At the r2SCAN+rVV10 level, Au(AsF6)2 (P-1) shows a calculated band gap of 1.6 eV.